DFT (r2SCAN) gives CoSe5 (No. 10) a reflectance at 450 nm of 51 %, a reflectance at 550 nm of 51 %, a reflectance at 633 nm of 51 % and a reflectance at 650 nm of 51 %.
DFT (r2SCAN) predicts that La2CrRu3P4 (P-4m2) has a D_calc of 7.340 g cm⁻³, an average nearest-neighbor distance of 2.556 Å, a lattice parameter a of 4.211 Å, a cell length c of 9.659 Å and a mean distance between the Ru site and its first-shell neighbors of 2.409 Å.
r2SCAN+U+rVV10 gives RbCdCrBr6 (P312) an in-plane (ab) electron effective mass of 10 m_e and a me* along c of 6.5 m_e.
r2SCAN+rVV10 gives the (0001) surface of BiSbTe3 (R3m) a surface energy γ of 0.16 J m⁻².
DFT (r2SCAN) gives a dilute P impurity in LiTbGe (No. 189) (remark: it replaces Ge) a ΔH_soln (at solute saturation) of 0.07 eV and a misfit volume ΔV of -7.2 Å³ per solute atom.
r2SCAN+rVV10 and r2SCAN gives beta-SeO2 (No. 26) a Froehlich coupling parameter of the electron polaron of 2.45, a polaron binding energy E_pol (electron) of 159 meV, a Fröhlich coupling constant α for holes of 3.54, an E_bind of the hole polaron of 239 meV, a hole polaron effective mass of 6.3 m_e and an effective longitudinal optical phonon frequency of 64 meV.
r2SCANh predicts that ulexite (NaCaB5O6(OH)6·5H2O) has a computed E_gap of 6.76 eV.
r2SCAN+rVV10 predicts that C13H15NO2 (P-1) has a stiffness coefficient c45 of -0.6 GPa, a stiffness coefficient c46 of 3.0 GPa and a stiffness coefficient c56 of -0.3 GPa.